Computed values

r²SCAN predicts that Ta$_{3}$Fe$_{4}$AlSb$_{2}$ in No. 44 has a magnetic moment per formula unit of 0.00 μB.
r2SCAN+rVV10 predicts that BaFeB in No. 129 has a magnetic moment per formula unit of 0.00 μB.
r2SCAN+rVV10 predicts that orthorhombic CeCl2F6 in No. 71 has a magnetic moment per formula unit of 0.00 μB.
PBEsol gives MnAu$_{5}$ in No. 65 (remark: other calculations of this phase find no net moment) a magnetic moment per formula unit of 4.28 μB.
PBEsol predicts that Co5PtCu6 in P-62m (remark: another spin order may be lower) has a magnetic moment per formula unit of 7.99 μB.
PBEsol predicts that FePbTeO6 in P312 (remark: another spin order may be lower) has a magnetic moment per formula unit of 2.00 μB.
MS-B86bl predicts that Mn$_{2}$Sb in No. 129 (remark: not the ground state) has a magnetic moment per formula unit of 7.16 μB.
PBE gives hexagonal Pd$_{2}$Ge a magnetic moment per formula unit of 0.00 μB.
r²SCAN predicts that MnAu$_{8}$Al$_{2}$ in No. 2 has a magnetic moment per formula unit of 4.61 μB.
r2SCAN+rVV10 gives Ag2CdGePo4 in I-4 a magnetic moment per formula unit of 0.00 μB.
r²SCAN gives orthorhombic AlNaCs2Sb2 in No. 72 a magnetic moment per formula unit of 0.00 μB.
r2SCAN+rVV10 gives Bi2MgS4 in Cm a magnetic moment per formula unit of 0.00 μB.
PBE gives Fe6Co5Ni in Pmmm (remark: another spin order may be lower) a magnetic moment per formula unit of 26.11 μB.
PBE gives Cu2CoSnS4 in I-42m (remark: other calculations of this phase find no net moment) a magnetic moment per formula unit of 2.85 μB.
HSE06+D3 predicts that Ta$_{3}$SI$_{4}$Cl$_{3}$ in No. 156 has a magnetic moment per formula unit of 0.00 μB.
PBEsol predicts that antiperovskite Ce$_{3}$InN (remark: other calculations of this phase find no net moment) has a magnetic moment per formula unit of 1.98 μB.